DFT results

Ba₇Ru₄O₁₅Cl₂ (R3̄m)
functional: r²SCAN
elastic constant (C11): 133 GPa
elastic constant (C12): 46.3 GPa
elastic constant (C13): 37.8 GPa
elastic constant (C33): 114 GPa
elastic constant (C44): 15.7 GPa
elastic constant (C14): 2.0 GPa

yttrium tantalum sulfide (YTaS₄) (C2/c)
functional: r²SCAN+rVV10
elastic constant (C44): 14.0 GPa
elastic constant (C55): 29.0 GPa
elastic constant (C66): 13.1 GPa
elastic constant (C15): 1.1 GPa
elastic constant (C25): 5.8 GPa
elastic constant (C35): 6.8 GPa

C₁₀H₇F₂N₃O (P1̄)
functional: r²SCAN+rVV10
elastic constant (C24): 5.6 GPa
elastic constant (C25): -0.4 GPa
elastic constant (C26): -9.2 GPa
elastic constant (C34): 2.0 GPa
elastic constant (C35): 3.0 GPa
elastic constant (C36): 1.0 GPa

lanthanum magnesium oxide (La₃MgO) (Cmmm)
functional: r²SCAN+rVV10
elastic constant (C11): 86.6 GPa
elastic constant (C12): 29.5 GPa
elastic constant (C13): 29.1 GPa
elastic constant (C22): 77.4 GPa
elastic constant (C23): 41.4 GPa
elastic constant (C33): 93.6 GPa

SrYAl4 (F-43m)
functional: r²SCAN
elastic constant (C11): 138 GPa
elastic constant (C12): 31.1 GPa
elastic constant (C44): 48.7 GPa

Zr-Mn-Ga compound Zr₂Mn₃Ga (R3̄m)
functional: r²SCAN
elastic constant (C11): 190 GPa
elastic constant (C12): 28.0 GPa
elastic constant (C13): 45.9 GPa
elastic constant (C33): 214 GPa
elastic constant (C44): 71.2 GPa
elastic constant (C14): 3.6 GPa

strontium calcium rhodium oxide (SrCa₂RhO₆) (P2₁/c)
functional: r²SCAN
elastic constant (C44): 44.4 GPa
elastic constant (C55): 56.6 GPa
elastic constant (C66): 48.4 GPa
elastic constant (C15): -3.1 GPa
elastic constant (C25): -11.7 GPa
elastic constant (C35): 15.1 GPa

Ba4MgSb3O12 (Im-3m)
functional: r²SCAN
elastic constant (C11): 240 GPa
elastic constant (C12): 83.5 GPa
elastic constant (C44): 95.4 GPa

CaVF6 (P-1)
functional: r²SCAN+U
elastic constant (C24): 15.0 GPa
elastic constant (C25): -6.4 GPa
elastic constant (C26): -0.6 GPa
elastic constant (C34): -0.5 GPa
elastic constant (C35): -0.7 GPa
elastic constant (C36): 0.6 GPa

YAu2O4 (C2/c)
functional: r²SCAN
elastic constant (C11): 231 GPa
elastic constant (C12): 113 GPa
elastic constant (C13): 115 GPa
elastic constant (C22): 277 GPa
elastic constant (C23): 125 GPa
elastic constant (C33): 229 GPa

KVHSe₂O₇ (P2₁/m)
functional: r²SCAN+U
elastic constant (C46): 13.7 GPa

CsTbP₄O₁₂ (P2₁)
functional: r²SCAN
elastic constant (C44): 37.1 GPa
elastic constant (C55): 30.1 GPa
elastic constant (C66): 34.2 GPa
elastic constant (C15): 2.4 GPa
elastic constant (C25): 11.8 GPa
elastic constant (C35): -2.8 GPa

copper titanium sulfide (Cu₃TiS₄) (P4̄3m)
functional: r²SCAN
elastic constant (C11): 82.9 GPa
elastic constant (C12): 16.7 GPa
elastic constant (C44): 9.6 GPa

Pd-Au-Al compound Pd₂AuAl (P4/mmm)
functional: r²SCAN
elastic constant (C11): 218 GPa
elastic constant (C12): 131 GPa
elastic constant (C13): 150 GPa
elastic constant (C33): 200 GPa
elastic constant (C44): 73.5 GPa
elastic constant (C66): 49.8 GPa

Sn4TeS3 (Pm)
functional: r²SCAN+rVV10 and r²SCAN
elastic constant (C46): -1.3 GPa

Sr-Ca-Cu compound SrCaCu₂ (R3m)
functional: r²SCAN+rVV10
elastic constant (C11): 63.5 GPa
elastic constant (C12): 28.0 GPa
elastic constant (C13): 14.1 GPa
elastic constant (C33): 37.8 GPa
elastic constant (C44): 8.3 GPa
elastic constant (C14): 2.9 GPa